Simulation summary

Boltzmann equation in r2SCAN, with Sr's mass set to 20 predicts that strontium dialuminate (SrAl$_{4}$O$_{7}$) (C2/c) (temperature: 300, mass of: Sr, mass: 20.0) has a r2SCAN BTE 4ph share of heat-carrying phonon scattering at T = 300 K with mass substitution on one element of 6.4 %, a phonon MFP at 50% κ$_{L}$ accumulation at 300 K from the r2SCAN BTE with the atomic mass of one element modified of 45.0 nm, an a-axis lattice thermal conductivity κ$_{lat}$ at 300 K with mass substitution on one element (r2SCAN, phonon BTE) of 10.04 W m⁻¹ K⁻¹, a phonon thermal conductivity along the b axis at T = 300 K from r²SCAN Boltzmann transport calculations with the mass of one atomic species modified of 9.72 W m⁻¹ K⁻¹ and a c-axis lattice thermal conductivity at 300 K from the Boltzmann transport equation in r2SCAN with the atomic mass of one element altered of 15.12 W m⁻¹ K⁻¹.